{"formula": "GdPd3B", "sg": "Pm-3m, no. 221", "xc": "TASK", "remark": "other calculations of this phase find no net moment", "net moment [μB/formula unit]": 7.18}
{"formula": "Tl3Zn2F7", "sg": "Cmmm, no. 65", "xc": "r2SCAN", "net moment [μB/formula unit]": 0.00}
{"formula": "CrIrAl2", "sg": "Fm-3m, no. 225", "xc": "LDA", "net moment [μB/formula unit]": 2.70}
{"formula": "NaV8O14", "sg": "Pmc21, no. 26", "xc": "r2SCAN", "remark": "the magnetic order is undecided", "net moment [μB/formula unit]": 5.00}
{"formula": "Co2Pt2VGe", "sg": "P-6m2, no. 187", "xc": "PBE", "remark": "doubtful; another spin order may be lower", "net moment [μB/formula unit]": 1.93}
{"formula": "BaCa2La", "sg": "P4/mmm, no. 123", "xc": "r2SCAN", "net moment [μB/formula unit]": 0.00}
{"formula": "Na2RuVO6", "sg": "P1, no. 1", "xc": "r2SCAN", "net moment [μB/formula unit]": 0.00}
{"formula": "Ag2GaAlTe4", "sg": "I-42m, no. 121", "xc": "r2SCAN", "net moment [μB/formula unit]": 0.00}
{"formula": "beta-uranium disilicide", "xc": "r2SCAN", "net moment [μB/formula unit]": 0.00}
{"formula": "Cr2GaGe", "sg": "P21, no. 4", "xc": "r2SCAN", "net moment [μB/formula unit]": 0.00}
{"formula": "Pt2Ni", "sg": "I4/mmm, no. 139", "xc": "HSEsol", "net moment [μB/formula unit]": 1.70}
{"formula": "SrLu2O2F4", "sg": "P-3m1, no. 164", "xc": "r2SCAN+rVV10", "net moment [μB/formula unit]": 0.00}
{"formula": "MnVAs2", "sg": "P-3m1, no. 164", "xc": "AM05", "remark": "other calculations of this phase find no net moment", "net moment [μB/formula unit]": 2.69}
{"formula": "Bi2SbTe5", "sg": "R3m, no. 160", "xc": "r2SCAN+rVV10", "net moment [μB/formula unit]": 0.00}
{"formula": "Re2Tc", "sg": "R-3m, no. 166", "xc": "r2SCAN", "net moment [μB/formula unit]": 0.00}
{"formula": "Y3NiSn2", "sg": "Pnma, no. 62", "xc": "r2SCAN+rVV10", "remark": "the magnetic order is undecided", "net moment [μB/formula unit]": 0.8}